* kieserite-type MgSeO4·H2O [C2/c]: r2SCAN meta-GGA field gradient Vzz (Mg) 1.29 ×10²¹ V/m², field gradient's asymmetry (Mg) 0.34, quadrupole coupling size (Mg) 6.23 MHz, highest NQR line (Mg) 1.83 MHz, field gradient Vzz (H) 3.10 ×10²¹ V/m², field gradient's asymmetry (H) 0.09
* YNi5Si2 [Immm]: r2SCAN meta-GGA field gradient Vzz (Y) -4.53 ×10²¹ V/m², field gradient's asymmetry (Y) 0.28, field gradient Vzz (Si) 1.99 ×10²¹ V/m², field gradient's asymmetry (Si) 0.23
* YScTeS [R3m]: r2SCAN meta-GGA field gradient Vzz (Y) 0.01 ×10²¹ V/m², field gradient Vzz (Sc) -0.07 ×10²¹ V/m², field gradient's asymmetry (Sc) 0.00, quadrupole coupling size (Sc) 0.390 MHz, highest NQR line (Sc) 0.084 MHz, field gradient Vzz (Te) 6.95 ×10²¹ V/m²
* YScPd$_2$Ga$_2$ [P-3m1]: r2SCAN meta-GGA field gradient Vzz (Y) -3.10 ×10²¹ V/m², field gradient's asymmetry (Y) 0.00, field gradient Vzz (Sc) 0.42 ×10²¹ V/m², field gradient's asymmetry (Sc) 0.00, quadrupole coupling size (Sc) 2.26 MHz, highest NQR line (Sc) 0.484 MHz
* Fe4Mn8Y [Cm, no. 8]: r2SCAN meta-GGA field gradient Vzz (Y) 2.25 ×10²¹ V/m², field gradient's asymmetry (Y) 0.52
* Sr$_2$AgZn$_4$Ga$_3$ [P-4m2]: r2SCAN meta-GGA field gradient Vzz (Sr) 1.66 ×10²¹ V/m², field gradient's asymmetry (Sr) 0.47, quadrupole coupling size (Sr) 12.2 MHz, highest NQR line (Sr) 2.00 MHz, field gradient Vzz (Ag) 7.90 ×10²¹ V/m², field gradient's asymmetry (Ag) 0.00
* W$_2$Ni$_5$Ir$_2$ [P-1]: r2SCAN meta-GGA field gradient Vzz (W) -8.76 ×10²¹ V/m², field gradient's asymmetry (W) 0.84
* Ba$_2$Pd$_4$GeBi$_3$ [P-4m2]: r²SCAN+rVV10 field gradient Vzz (Ba) -0.91 ×10²¹ V/m², field gradient's asymmetry (Ba) 0.22, quadrupole coupling size (Ba) 5.22 MHz, highest NQR line (Ba) 2.63 MHz, field gradient Vzz (Ge) -9.33 ×10²¹ V/m², field gradient's asymmetry (Ge) 0.00
* La$_5$Sb$_4$S [I4/m]: r²SCAN+rVV10 field gradient Vzz (Sb) -0.46 ×10²¹ V/m², field gradient's asymmetry (Sb) 0.05, quadrupole coupling size (Sb) 6.07 MHz, highest NQR line (Sb) 1.82 MHz, field gradient Vzz (S) 0.99 ×10²¹ V/m², field gradient's asymmetry (S) 0.00
* AgZnNiF$_6$ [C2/c]: r²SCAN+U field gradient Vzz (Ni) 2.13 ×10²¹ V/m², field gradient's asymmetry (Ni) 0.17, quadrupole coupling size (Ni) 8.36 MHz, highest NQR line (Ni) 4.20 MHz
* TaVSe$_3$ [C2/m]: r²SCAN+rVV10 field gradient Vzz (Ta) -20.1 ×10²¹ V/m², field gradient's asymmetry (Ta) 0.67, quadrupole coupling size (Ta) 1539 MHz, highest NQR line (Ta) 314 MHz, field gradient Vzz (V) -3.95 ×10²¹ V/m², field gradient's asymmetry (V) 0.90
* PtGeSi [P2$_1$/c]: r2SCAN meta-GGA field gradient Vzz (Ge) 3.11 ×10²¹ V/m², quadrupole coupling size (Ge) 14.7 MHz, highest NQR line (Ge) 2.44 MHz, field gradient Vzz (Si) -3.97 ×10²¹ V/m², field gradient's asymmetry (Si) 0.87
* MnTiWO$_6$ [P-31c]: r²SCAN+U field gradient Vzz (Mn) 0.23 ×10²¹ V/m², field gradient's asymmetry (Mn) 0.00, quadrupole coupling size (Mn) 1.85 MHz, highest NQR line (Mn) 0.556 MHz, field gradient Vzz (Ti) 1.14 ×10²¹ V/m², field gradient's asymmetry (Ti) 0.00
* LaNi$_6$Si$_4$ [P-6m2]: r2SCAN meta-GGA field gradient Vzz (La) -4.24 ×10²¹ V/m², field gradient's asymmetry (La) 0.00, quadrupole coupling size (La) 21.1 MHz, highest NQR line (La) 4.53 MHz
* SrLa$_5$Zn$_6$ [Cmmm]: r2SCAN meta-GGA field gradient Vzz (Sr) -0.55 ×10²¹ V/m², field gradient's asymmetry (Sr) 0.76, quadrupole coupling size (Sr) 4.09 MHz, highest NQR line (Sr) 0.648 MHz
* CrO$_3$ [C2/c]: r²SCAN+rVV10 field gradient Vzz (Cr) -2.97 ×10²¹ V/m², field gradient's asymmetry (Cr) 0.31, quadrupole coupling size (Cr) 10.8 MHz, highest NQR line (Cr) 5.48 MHz
* Zn$_5$In$_2$Te$_8$ [I-4m2]: r²SCAN+rVV10 field gradient Vzz (In) -6.97 ×10²¹ V/m², field gradient's asymmetry (In) 0.74, quadrupole coupling size (In) 130 MHz, highest NQR line (In) 20.7 MHz
* Ac$_2$FeSbO$_7$ [Imma]: r²SCAN+U field gradient Vzz (Fe) -6.16 ×10²¹ V/m², field gradient's asymmetry (Fe) 0.16, field gradient Vzz (Sb) 12.8 ×10²¹ V/m², field gradient's asymmetry (Sb) 0.16, quadrupole coupling size (Sb) 168 MHz, highest NQR line (Sb) 50.2 MHz
* SrSn$_5$Se$_6$ [C2/m]: r²SCAN+rVV10 field gradient Vzz (Sr) -0.26 ×10²¹ V/m², field gradient's asymmetry (Sr) 0.16, quadrupole coupling size (Sr) 1.95 MHz, highest NQR line (Sr) 0.325 MHz
* SrMgAu$_2$Zn [I-4m2]: r2SCAN meta-GGA field gradient Vzz (Sr) 3.82 ×10²¹ V/m², field gradient's asymmetry (Sr) 0.00, quadrupole coupling size (Sr) 28.1 MHz, highest NQR line (Sr) 4.69 MHz, field gradient Vzz (Mg) -0.17 ×10²¹ V/m², field gradient's asymmetry (Mg) 0.00
* La$_4$AuAsSe$_2$ [P2/m]: r²SCAN+rVV10 field gradient Vzz (As) 1.10 ×10²¹ V/m², field gradient's asymmetry (As) 0.88, quadrupole coupling size (As) 8.30 MHz, highest NQR line (As) 4.66 MHz
* Mg3RhAg2 [P-3m1]: r2SCAN meta-GGA field gradient Vzz (Rh) -0.72 ×10²¹ V/m², field gradient's asymmetry (Rh) 0.00
* W2Cr3B4 [P21/c]: r2SCAN meta-GGA field gradient Vzz (W) 11.1 ×10²¹ V/m², field gradient's asymmetry (W) 0.32
* LaPtO$_3$ [Pbcm]: r2SCAN meta-GGA field gradient Vzz (La) 7.48 ×10²¹ V/m², field gradient's asymmetry (La) 0.72, quadrupole coupling size (La) 37.3 MHz, highest NQR line (La) 7.55 MHz